According to r²SCAN, Pt2TiO6 (space group P-31m) has a cell volume of 94.86 Å³ and a number of formula units Z of 1. At the SevenNet-0 (machine-learned potential) level, Pd2Ir3Ni2 (space group R3m) shows a cell volume (hexagonal axes) of 289.2 Å³, a number of atoms in the cell of 21 and a volume per atom of 13.77 Å³. According to HSE06+D3, AlSb (space group F-43m) has a cell volume (Z = 4) of 225.4 Å³ and a volume per atom of 28.18 Å³. According to r²SCAN, Ca2ZnIrO6 (space group P21/c) has a cell volume (20 atoms) of 230.8 Å³. According to r²SCAN, Cu6AlSi (space group P-6m2) has a cell volume of 94.72 Å³, a number of atoms in the cell of 8 and a volume per atom of 11.84 Å³. At the r²SCAN level, BaCu2Te2 (space group Pnma) shows a cell volume of 517.2 Å³ and a number of formula units Z of 4. At the PET-MAD-S 1.6 (machine-learned potential) level, Mg5Se2Te3 (space group R3m) shows a cell volume (hexagonal axes) of 918.5 Å³ and a number of formula units Z of 3. At the PBEsol level, Ru2RhPt (space group P2/m) shows a cell volume of 55.10 Å³ and a number of atoms in the cell of 4. At the PBEsol level, CSi7 (space group C2/m) shows a cell volume (16 atoms) of 295.5 Å³. At the PBE level, Hg (space group I4/mmm) (remark: doubtful) shows a cell volume of 57.33 Å³, a number of atoms in the cell of 2 and a volume per atom of 28.66 Å³. According to r²SCAN, HfCoNiGa (space group F-43m) has a cell volume of 220.7 Å³, a number of atoms in the cell of 16 and a volume per atom of 13.79 Å³. According to r²SCAN, VZn3 (space group Fmmm) has a cell volume of 226.2 Å³ and a number of atoms in the cell of 16. According to PBEsol, LaAl2Ge2 (space group P-3m1) has a cell volume of 110.0 Å³ and a number of formula units Z of 1. At the r2SCAN+rVV10 level, La4MgZnSi4 (space group P4/m) shows a cell volume of 246.5 Å³ and a number of formula units Z of 1. At the SCAN level, NbRuZn2 (space group P4/mmm) shows a cell volume of 58.57 Å³ and a number of atoms in the cell of 4. According to PBE, InAuPdSn (space group P3m1) has a cell volume (Z = 1) of 88.78 Å³.